DFT results

Co5NiCu (I4mm, tetragonal) was studied in SevenNet-0 (machine-learned potential), where its shear modulus (Hill average) equals 53.97 GPa, its Young's modulus (Hill average) equals 148.4 GPa, its elastic constant C11 equals 307.4 GPa, its elastic constant C12 equals 130.7 GPa, its elastic constant C13 equals 169.9 GPa and its elastic constant C33 equals 225.3 GPa.

Within rVV10, Mn2GeCl6 (C2/m, monoclinic) is found to have a shear modulus (Hill average) of 11.13 GPa, a Young's modulus (Hill average) of 28.98 GPa, a largest spin moment on one atom of 4.486 μB and a Poisson's ratio (Hill average) of 0.302.

KMg2GaO4 (I-42m, tetragonal) was studied in MACE-MPA-0 (machine-learned potential), where its shear modulus (Hill average) equals 37.86 GPa, its Young's modulus (Hill average) equals 98.59 GPa, its elastic constant C11 equals 177.0 GPa, its elastic constant C12 equals 70.30 GPa, its elastic constant C13 equals 71.67 GPa and its elastic constant C33 equals 71.39 GPa.

Within MACE-MPA-0 (machine-learned potential), RbLiZnO2 (C2/m, monoclinic) is found to have a shear modulus (Hill average) of 18.43 GPa, a Young's modulus (Hill average) of 49.01 GPa, a Poisson's ratio (Hill average) of 0.329, a longitudinal speed of sound in a polycrystal of 4.076 km/s, a transverse speed of sound in a polycrystal of 2.056 km/s and an elastic Debye temperature of 281.8 K.

CdIn2SnN4 (I-42m, tetragonal) was studied in PET-OMat-S (machine-learned potential), where its shear modulus (Hill average) equals 52.67 GPa, its Young's modulus (Hill average) equals 137.5 GPa, its elastic constant C11 equals 159.0 GPa, its elastic constant C12 equals 97.05 GPa, its elastic constant C13 equals 97.10 GPa and its elastic constant C33 equals 156.8 GPa.

Within PET-OMat-S (machine-learned potential), BaY3Pd (Pm-3m, cubic) is found to have a shear modulus (Hill average) of 18.93 GPa, a Young's modulus (Hill average) of 49.19 GPa, an elastic constant C11 of 71.73 GPa, an elastic constant C12 of 25.34 GPa, an elastic constant C44 of 16.52 GPa and a Poisson's ratio (Hill average) of 0.299.

Within MACE-MPA-0 (machine-learned potential), ordered Mg4.5Cd0.5In (P-3m1, trigonal) is found to have a shear modulus (Hill average) of 15.50 GPa, a Young's modulus (Hill average) of 40.72 GPa, an elastic constant C11 of 58.56 GPa, an elastic constant C12 of 26.24 GPa, an elastic constant C13 of 24.36 GPa and an elastic constant C33 of 60.34 GPa.

LiAgSr2Te2F2 (P-4m2, tetragonal) was studied in PET-MAD-S 1.6 (machine-learned potential), where its shear modulus (Hill average) equals 23.80 GPa, its Young's modulus (Hill average) equals 61.26 GPa, its elastic constant C11 equals 93.79 GPa, its elastic constant C12 equals 22.81 GPa, its elastic constant C13 equals 35.84 GPa and its elastic constant C33 equals 59.43 GPa.